Computed values

Ca2Cu4Se3S (Cm) was studied in DFT (PBEsol), where its volume of the unit cell equals 365.5 Å³ and its number of formula units Z equals 2. Within CHGNet 0.3.0 (machine-learned potential), HfTiCSi (R3m) is found to have a unit cell volume (hexagonal axes, Z = 3) of 173.7 Å³ and a volume per atom of 14.48 Å³. Within DFT (PBEsol), vacancy-ordered double perovskite Cs$_2$SnI$_6$ is found to have a cell volume V (36 atoms) of 1543 Å³. Within PBE+U, monoclinic La$_2$MnPtO$_6$ (P2$_1$/c) is found to have a conventional cell volume of 265.8 Å³ and a number of atoms in the cell of 20. tetragonal GeSc$_2$Te$_4$ (I$\bar{4}$m2) was studied in PET-OMat-S (machine-learned potential), where its unit-cell volume equals 412.8 Å³ and its number of atoms in the cell equals 14. triclinic CoNi$_2$Sb$_8$ (P$\bar{1}$) was studied in hybrid DFT (HSE06), where its conventional cell volume equals 240.9 Å³ and its number of atoms in the cell equals 11. orthorhombic Ti$_5$Al$_3$ (Fmmm) was studied in DFT (PBEsol), where its volume of the unit cell (Z = 4) equals 512.3 Å³ and its volume per atom equals 16.01 Å³. Within rev-vdW-DF2, MoBSe3 (P-3m1) is found to have a unit-cell volume (10 atoms) of 187.6 Å³. Within MACE-MPA-0 (machine-learned potential), cubic Fe (Fm$\bar{3}$m) is found to have a unit cell volume of 41.18 Å³ and a number of atoms in the cell of 4. rhombohedral K$_2$ThV$_2$O$_8$ (R$\bar{3}$m) was studied in DFT (r2SCAN), where its volume of the unit cell (hexagonal axes, 39 atoms) equals 582.3 Å³. Within DFT (r2SCAN), UPt3 (P63/mmc) (remark: doubtful) is found to have a unit cell volume of 142.7 Å³ and a number of formula units Z of 2. orthorhombic Pt$_3$CuAl (Cmcm) was studied in DFT (r2SCAN), where its conventional cell volume (Z = 4) equals 281.2 Å³ and its volume per atom equals 14.06 Å³. Within DFT (r2SCAN), orthorhombic La$_2$NCl$_3$ (Ibam) is found to have a unit cell volume of 592.8 Å³, a number of atoms in the cell of 24 and a volume per atom of 24.70 Å³. In2BiTe (P-3m1) was studied in DFT (r2SCAN), where its unit cell volume equals 306.4 Å³ and its number of formula units Z equals 2. HfVO4 (Pmn21) was studied in DFT (PBEsol), where its unit-cell volume (12 atoms) equals 132.9 Å³ and its volume per atom equals 11.07 Å³. tetragonal CsRbMnCl$_4$Br$_2$ (I$\bar{4}$m2) was studied in DFT (r2SCAN), where its volume of the conventional unit cell equals 541.9 Å³ and its number of formula units Z equals 2.